Computed values

At the r2SCAN meta-GGA level, Y6Pd2Ag in Immm shows an ω_p of 1.34 eV, a Fermi velocity v_F (rms) of 1.34 ×10⁵ m/s, a product of resistivity and mean free path of 41.7 ×10⁻¹⁶ Ω m², a ħω_p,min of 1.13 eV, a highest plasma frequency ω_p in any direction of 1.63 eV and a resistivity–mean free path product along the best axis of 30.9 ×10⁻¹⁶ Ω m². According to r2SCAN meta-GGA, tetragonal ordered SrZn2Ga0.5Al1.5 in P-4m2, tetragonal has an ω_p of 5.83 eV, a Fermi velocity v_F (rms) of 8.60 ×10⁵ m/s, a product of resistivity and mean free path of 12.9 ×10⁻¹⁶ Ω m², a ħω_p,min of 5.44 eV, a highest plasma frequency ω_p in any direction of 6.02 eV and a resistivity–mean free path product along the best axis of 11.9 ×10⁻¹⁶ Ω m². At the r2SCAN meta-GGA level, EuAu2(SO4)4 in C2/m shows an ω_p of 0.58 eV, a Fermi velocity v_F (rms) of 0.73 ×10⁵ m/s, a product of resistivity and mean free path of 118 ×10⁻¹⁶ Ω m², a ħω_p,min of 0.12 eV, a highest plasma frequency ω_p in any direction of 0.79 eV and a resistivity–mean free path product along the best axis of 66.3 ×10⁻¹⁶ Ω m². According to r2SCAN meta-GGA, tetragonal CoNi2 intermetallic in I4/mmm, tetragonal has an ω_p of 7.08 eV, a Fermi velocity v_F (rms) of 5.20 ×10⁵ m/s, a product of resistivity and mean free path of 6.24 ×10⁻¹⁶ Ω m², a ħω_p,min of 6.43 eV, a highest plasma frequency ω_p in any direction of 7.38 eV and a resistivity–mean free path product along the best axis of 5.35 ×10⁻¹⁶ Ω m². At the r2SCAN meta-GGA level, orthorhombic neptunium molybdenum carbide NpMoC2 in Pnma, orthorhombic shows an ω_p of 2.23 eV, a Fermi velocity v_F (rms) of 2.35 ×10⁵ m/s, a product of resistivity and mean free path of 24.9 ×10⁻¹⁶ Ω m², a ħω_p,min of 1.55 eV, a highest plasma frequency ω_p in any direction of 2.63 eV and a resistivity–mean free path product along the best axis of 18.4 ×10⁻¹⁶ Ω m². According to r2SCAN meta-GGA, tetragonal scandium titanium tin nitride ScTi2SnN in P4/mmm, tetragonal has an ω_p of 2.23 eV, a Fermi velocity v_F (rms) of 1.94 ×10⁵ m/s, a product of resistivity and mean free path of 21.0 ×10⁻¹⁶ Ω m², a ħω_p,min of 2.13 eV, a highest plasma frequency ω_p in any direction of 2.28 eV and a resistivity–mean free path product along the best axis of 19.8 ×10⁻¹⁶ Ω m².